DFT-r2SCAN gives BaCuCrS3 (P21/m) an elastic constant (C44) of 39.0 GPa, an elastic constant (C55) of 32.4 GPa, an elastic constant (C66) of 50.9 GPa, an elastic constant (C15) of -14.5 GPa, an elastic constant (C25) of -3.7 GPa and an elastic constant (C35) of 9.5 GPa.
r2SCAN+U predicts that Cu5Cr2O10 (P-1) has an elastic constant (C24) of -10.7 GPa, an elastic constant (C25) of 10.0 GPa, an elastic constant (C26) of 11.4 GPa, an elastic constant (C34) of -10.1 GPa, an elastic constant (C35) of 28.3 GPa and an elastic constant (C36) of 5.4 GPa.
r2SCAN+rVV10 gives ZrTe5 (Cm) an elastic constant (C11) of 52.6 GPa, an elastic constant (C12) of 16.6 GPa, an elastic constant (C13) of 3.7 GPa, an elastic constant (C22) of 84.8 GPa, an elastic constant (C23) of 9.2 GPa and an elastic constant (C33) of 29.9 GPa.
r2SCAN+U predicts that Zn2Mn9O13 (P-1) has an elastic constant (C11) of 184 GPa, an elastic constant (C12) of 126 GPa, an elastic constant (C13) of 70.3 GPa, an elastic constant (C22) of 246 GPa, an elastic constant (C23) of 127 GPa and an elastic constant (C33) of 194 GPa.
DFT-r2SCAN predicts that NbRh (P2/m) has an elastic constant (C44) of 57.6 GPa, an elastic constant (C15) of 15.0 GPa, an elastic constant (C25) of -9.6 GPa and an elastic constant (C46) of 13.0 GPa.
r2SCAN+rVV10 predicts that C10H11BrO (P2_1) has an elastic constant (C11) of 19.4 GPa, an elastic constant (C12) of 4.7 GPa, an elastic constant (C13) of 6.6 GPa, an elastic constant (C22) of 25.2 GPa, an elastic constant (C23) of 7.7 GPa and an elastic constant (C33) of 18.2 GPa.
r2SCAN+rVV10 predicts that LuSBr (Pmmn) has an elastic constant (C11) of 87.1 GPa, an elastic constant (C12) of 21.1 GPa, an elastic constant (C13) of 11.1 GPa, an elastic constant (C22) of 132 GPa, an elastic constant (C23) of 13.5 GPa and an elastic constant (C33) of 19.3 GPa.
DFT-r2SCAN gives YMnCoP2 (I-4m2) an elastic constant (C11) of 351 GPa, an elastic constant (C12) of 106 GPa, an elastic constant (C13) of 89.3 GPa, an elastic constant (C33) of 176 GPa, an elastic constant (C44) of 122 GPa and an elastic constant (C66) of 148 GPa.
r2SCAN+rVV10 predicts that TiSnO3 (P2_1/m) has an elastic constant (C46) of -12.1 GPa.
r2SCAN+rVV10 predicts that RbPaTe3 (P63/mmc) (remark: elastically unstable) has an elastic constant (C11) of 30.5 GPa, an elastic constant (C12) of 12.6 GPa, an elastic constant (C13) of 6.4 GPa, an elastic constant (C33) of 43.9 GPa and an elastic constant (C44) of -3.4 GPa.
DFT-r2SCAN predicts that RbHSeO4 (P1) has an elastic constant (C45) of -0.2 GPa, an elastic constant (C46) of 1.4 GPa and an elastic constant (C56) of 0.0 GPa.
DFT-r2SCAN gives LaRh3Pt2 (P6/mmm) an elastic constant (C11) of 275 GPa, an elastic constant (C12) of 144 GPa, an elastic constant (C13) of 124 GPa, an elastic constant (C33) of 376 GPa and an elastic constant (C44) of 85.7 GPa.
DFT-r2SCAN gives Cu3Mo2O9 (P-1) an elastic constant (C44) of 26.3 GPa, an elastic constant (C55) of 35.2 GPa, an elastic constant (C66) of 33.7 GPa, an elastic constant (C14) of -9.1 GPa, an elastic constant (C15) of -14.5 GPa and an elastic constant (C16) of -23.6 GPa.
DFT-r2SCAN predicts that SrMg3(P2O7)2 (P2_1/c) has an elastic constant (C46) of -5.5 GPa.
r2SCAN+rVV10 gives spinel MgSc2Te4 an elastic constant (C11) of 62.5 GPa, an elastic constant (C12) of 42.3 GPa and an elastic constant (C44) of 22.5 GPa.
r2SCAN+rVV10 predicts that BaMg2Bi2 (I4/mmm) has an elastic constant (C11) of 77.7 GPa, an elastic constant (C12) of 11.4 GPa, an elastic constant (C13) of 20.1 GPa, an elastic constant (C33) of 63.1 GPa, an elastic constant (C44) of 10.1 GPa and an elastic constant (C66) of 19.5 GPa.
r2SCAN+U predicts that NiGa2TeO6 (C2/c) has an elastic constant (C44) of 69.3 GPa, an elastic constant (C55) of 53.5 GPa, an elastic constant (C66) of 38.3 GPa, an elastic constant (C15) of -4.4 GPa, an elastic constant (C25) of 21.3 GPa and an elastic constant (C35) of 12.0 GPa.
DFT-r2SCAN predicts that ruarsite (RuAsS) has an elastic constant (C44) of 100 GPa, an elastic constant (C55) of 100 GPa, an elastic constant (C66) of 116 GPa, an elastic constant (C15) of 18.8 GPa, an elastic constant (C25) of -16.9 GPa and an elastic constant (C35) of -18.3 GPa.
r2SCAN+U predicts that NiV3O8 (C2) has an elastic constant (C44) of 19.2 GPa, an elastic constant (C55) of 19.5 GPa, an elastic constant (C66) of 3.3 GPa, an elastic constant (C15) of -4.8 GPa, an elastic constant (C25) of -1.8 GPa and an elastic constant (C35) of 2.4 GPa.
DFT-r2SCAN predicts that Ca2CrN2 (C2/m) has an elastic constant (C44) of 42.7 GPa, an elastic constant (C55) of 56.1 GPa, an elastic constant (C66) of 40.9 GPa, an elastic constant (C15) of 13.7 GPa, an elastic constant (C25) of 0.0 GPa and an elastic constant (C35) of 11.6 GPa.
r2SCAN+rVV10 gives AgGaSiSe4 (I-4) an elastic constant (C11) of 59.5 GPa, an elastic constant (C12) of 24.3 GPa, an elastic constant (C13) of 36.7 GPa, an elastic constant (C33) of 58.6 GPa, an elastic constant (C44) of 30.1 GPa and an elastic constant (C66) of 26.9 GPa.
DFT-r2SCAN gives Mg3Ir2Al (Fd-3m) an elastic constant (C11) of 194 GPa, an elastic constant (C12) of 76.5 GPa and an elastic constant (C44) of 71.2 GPa.
DFT-r2SCAN gives LaAu2Zn5 (Immm) an elastic constant (C11) of 99.5 GPa, an elastic constant (C12) of 74.3 GPa, an elastic constant (C13) of 86.8 GPa, an elastic constant (C22) of 126 GPa, an elastic constant (C23) of 70.4 GPa and an elastic constant (C33) of 136 GPa.
r2SCAN+rVV10 predicts that Zn3In2S6 (P3m1) has an elastic constant (C11) of 113 GPa, an elastic constant (C12) of 51.4 GPa, an elastic constant (C13) of 44.2 GPa, an elastic constant (C33) of 105 GPa, an elastic constant (C44) of 18.7 GPa and an elastic constant (C14) of -1.8 GPa.